Compound  Space group  Case  Functional  BSE binding energy of the lowest singlet exciton [eV]  Energy of the first bright exciton relative to the lowest singlet exciton [meV]  Splitting between the lowest singlet and the first non-dark singlet [meV]  Total oscillator strength of the lowest bright exciton [per nm³]  Oscillator strength of the first bright exciton along its strongest polarization direction [per nm³]  Exciton singlet–triplet splitting [meV]
Ge2Si2O7  C2/c  gap: HSE06  the Bethe-Salpeter equation (on r2SCAN's bands)  1.056  0.000  0.000  3.70  11.1  1192.7